MACE-MPA-0 (machine-learned potential) run on LuAlLa2O6 (#6) finished: unit-cell volume = 169.5 Å³, number of formula units Z = 1
r²SCAN+U run on MnZnTb2O6 (#14) finished: unit-cell volume = 221.0 Å³, number of formula units Z = 2